DFT (r2SCAN) gives rubidium actinium vanadium oxide (Rb$_{3}$AcV$_{2}$O$_{8}$) (No. 164) an energy above hull of 0.0 meV/atom, a cohesive energy of 5.46 eV/atom, a density of 4.39 g/cm³ and a formation energy with spin-orbit coupling of -2.753 eV/atom. r²SCAN+U predicts that cesium lead copper fluoride (Cs$_{3}$Pb$_{2}$CuF$_{9}$) (No. 12) has an energy above hull of 14 meV/atom, a density of 5.91 g/cm³ and a formation energy with spin-orbit coupling of -2.559 eV/atom. r²SCAN+rVV10 predicts that LaAmCl4 (C2/c) has an energy above hull of 18 meV/atom, a cohesive energy of 4.58 eV/atom, a density of 5.41 g/cm³ and a formation energy with spin-orbit coupling of -2.518 eV/atom. DFT (r2SCAN) gives cesium technetium fluoride (Cs$_{2}$TcF$_{7}$) (No. 15) an energy above hull of 0.0 meV/atom, a cohesive energy of 4.10 eV/atom and a density of 4.48 g/cm³. r²SCAN+rVV10 predicts that sodium magnesium aluminum telluride (NaMg$_{2}$AlTe$_{4}$) (No. 31) has an energy above hull of 18 meV/atom, a cohesive energy of 3.22 eV/atom, a density of 3.74 g/cm³ and a formation energy with spin-orbit coupling of -0.893 eV/atom. DFT (r2SCAN) gives NaSbS2 (C2/m) an energy above hull of 27 meV/atom, a cohesive energy of 3.16 eV/atom, a density of 3.68 g/cm³ and a formation energy with spin-orbit coupling of -0.775 eV/atom. In experiments on NaSbS2 (β, NaCl type, high-temperature modification, Fm-3m), the density is 3.54 g/cm³ (directly measured, not X-ray density). DFT (r2SCAN) predicts that zinc tungsten nitride (ZnWN$_{2}$) (No. 194) has an energy above hull of 35 meV/atom, a cohesive energy of 5.17 eV/atom, a density of 11.71 g/cm³ and a formation energy with spin-orbit coupling of -0.396 eV/atom. r²SCAN+rVV10 predicts that Hf$_{2}$TeSe$_{3}$ (No. 164) has an energy above hull of 11 meV/atom, a cohesive energy of 5.39 eV/atom, a density of 7.43 g/cm³ and a formation energy with spin-orbit coupling of -1.391 eV/atom. r²SCAN+U predicts that BaV(PO4)2 (C2/m) has an energy above hull of 0.0 meV/atom and a density of 3.86 g/cm³. r²SCAN+rVV10 gives cesium bismuth sulfide (CsBi$_{3}$S$_{5}$) (No. 62) an energy above hull of 0.0 meV/atom, a cohesive energy of 3.34 eV/atom, a density of 5.88 g/cm³ and a formation energy with spin-orbit coupling of -0.585 eV/atom. r²SCAN+rVV10 gives Rb2Sb4S7 (P-1) an energy above hull of 14 meV/atom, a cohesive energy of 3.30 eV/atom, a density of 3.72 g/cm³ and a formation energy with spin-orbit coupling of -0.650 eV/atom. r²SCAN+rVV10 gives cesium thallium gallium bromide (CsTlGa$_{2}$Br$_{8}$) (No. 148) an energy above hull of 11 meV/atom, a cohesive energy of 2.95 eV/atom, a density of 4.41 g/cm³ and a formation energy with spin-orbit coupling of -1.177 eV/atom. DFT (r2SCAN) gives K2 O9 Si3 Ti1 (R3) an energy above hull of 5 meV/atom, a cohesive energy of 6.03 eV/atom and a density of 2.73 g/cm³. r²SCAN+rVV10 gives C$_{4}$H$_{17}$B$_{11}$ (No. 11) an energy above hull of 67 meV/atom, a cohesive energy of 4.47 eV/atom and a density of 1.12 g/cm³. r²SCAN+rVV10 gives NpNa$_{2}$SbSe$_{4}$ (No. 10) an energy above hull of 19 meV/atom, a cohesive energy of 3.82 eV/atom, a density of 5.74 g/cm³ and a formation energy with spin-orbit coupling of -1.195 eV/atom. r²SCAN+rVV10 predicts that KHoZnSe3 (Cmcm) (remark: 4f levels left out) has an energy above hull of 16 meV/atom and a density of 5.30 g/cm³.